Computed values

At the DFT (r2SCAN) level, ordered Mg0.5Zn0.5Rh (Fm-3m, No. 225) shows a 4d-projected electron count per Rh site in the occupied bands of 8.8, a centre of gravity of the occupied Rh 4d states with respect to the Fermi energy of -1.80 eV, a 3d-projected electron count per Zn site in the occupied bands of 10 and a centre of gravity of the occupied Zn 3d states with respect to the Fermi energy of -6.56 eV.

At the DFT (r2SCAN) level, CsCrO3Cl (Pnma) shows a Cr quadrupolar coupling magnitude of 23.7 MHz, a Cr NQR frequency ν_NQR (highest line) of 11.8 MHz, a chlorine electric field gradient (V_zz) of 15.2 ×10²¹ V/m², a η_Q(Cl) of 0.01, a Cl quadrupolar coupling magnitude of 30.0 MHz and a Cl NQR frequency ν_NQR (highest line) of 15.0 MHz.

At the DFT (r2SCAN) level, La4PtS7 (C2/m) shows a ratio of absorption cross-section to particle volume for a small sphere suspended in water at wavelengths of 400 to 700 nm of 3.2 μm²/μm³ and a ratio of absorption cross-section to particle volume for a small sphere suspended in water at wavelengths of 700 to 1350 nm of 7.1 μm²/μm³.

According to hybrid DFT (HSE06), K2As3 (Fmmm, No. 69) has a computed band-gap energy of 0.83 eV.

According to r2SCAN+rVV10, GeOsS (P212121) has a shear modulus of elasticity of 122 GPa and a modulus of elasticity in tension of 297 GPa.

According to DFT (r2SCAN), BaPbO2 (P21/c, No. 14) has a Pb–O nearest-neighbor distance of 2.22 Å and a Ba–O nearest-neighbor distance of 2.71 Å.

According to DFT (r2SCAN), Ac2MgRuO6 (Fm-3m, No. 225) has a Ru local moment of 1.12 μB and an O local moment of 0.07 μB.

At the DFT (r2SCAN) level, TiFe5 (F-43m) (at 5 GPa) (remark: doubtful) shows a volume per atom of 12.4 Å^3/atom.

According to DFT (r2SCAN), Hf2TiZr6Ag3 (Cmmm, No. 65) (+1.5% biaxial strain in the (001) plane) (remark: without LO-TO splitting) has a maximum zone-center phonon frequency (no LO-TO splitting) of 207 cm-1.

According to hybrid DFT (HSE06), BaPtN (P42/mmc, No. 131) has a computed band gap including spin-orbit coupling of 0.00 eV.

At the DFT (r2SCAN) level, La2Zn4Al3Sn (P-4m2, No. 115) shows a density of states at the Fermi level of 0.29 per eV per atom.

At the r2SCAN with HSE06 band edges level, a F-for-O substitution in NbSbO4 (Pna21, No. 33) (site 4a at 0.08 0.7 0.44, in the growth that favours it most) (remark: further charges may be stable) shows a formation energy at the VBM for charge state +1 of -2.25 eV.

At the r2SCAN+rVV10 level, RbK2GaI4 (P2/m) shows a ΔE_hull of 72 meV atom⁻¹, a cohesive energy of 2.76 eV per atom, a crystal density of 3.62 g/cm³ and a heat of formation with spin-orbit effects included of -1.306 eV per atom.

At the r2SCAN with HSE06 band edges level, a Mg-for-Al substitution in BaSr2AlO4F (I4/mcm, No. 140) (remark: further charges may be stable) shows a FWHM at 300 K of the luminescence from electron capture by a centre of charge 0 of 0.69 eV.

According to DFT (r2SCAN), Sc2Ni9Sn (P4/mmm, No. 123) has a bandwidth of hyperbolic dispersion of 0.00 eV and an interband ε_2 averaged over 800–2500 nm of 46.

According to DFT (PBEsol), MnFe3Co2Pd2 (Amm2, No. 38) (at 15 GPa) (remark: doubtful) has a length of lattice vector a of 2.521 Å, a b-axis length of 10.04 Å, a cell length c of 7.038 Å, a crystal density of 10.31 g/cm³, a ⟨d_NN⟩ of 2.433 Å and a mean bond length between the Pd site and its 12 nearest neighbours of 2.545 Å.

According to DFT (PBEsol), Rh4IrAl5 (P4/mmm, No. 123) has an incompressibility of 219 GPa.

According to isotropic Eliashberg theory in r2SCAN, Er2Au2Sn (P42/mnm) has a T_c (iso. Eliashberg, r2SCAN) of 0.1 K.

According to DFT (r2SCAN), ScTiGe (P4/nmm, No. 129) has a resistivity × MFP, worst axis of 52.7 ×10⁻¹⁶ Ω m².

According to r2SCAN+rVV10 shifted to the HSE06 gap, Na3ScCr2Te6 (C2/m, No. 12) has a computed absorption onset energy minus bandgap of 0.54 eV, a threshold energy for direct absorption of 10 per micrometer of 1.48 eV, a coefficient of direct absorption for 589 nm light of 16 per μm and a photovoltaic efficiency limit of a 0.5 μm film from direct optical transitions of 18.5 %.

According to DFT (r2SCAN), MgThUO6 (P-31c) has a ΔE_hull of 77 meV atom⁻¹, a cohesive energy of 6.81 eV per atom, a crystal density of 7.68 g/cm³ and a heat of formation with spin-orbit effects included of -3.493 eV per atom.

At the evGW0@r2SCAN level, Rb2TlI3 (Immm, No. 71) (+1.5% biaxial strain in the (001) plane) shows a computed smallest direct gap of 5.720 eV.

At the DFT (r2SCAN) level, Rb2Al2SnSi (P4mm) shows an ε_1 at 633 nm of 15 and an imaginary part of the relative permittivity at 633 nm of 7.1.

According to optB88-vdW, Hf3AuAl3Si2 (P-62m, No. 189) has a volume per atom of 17.2 Å^3/atom.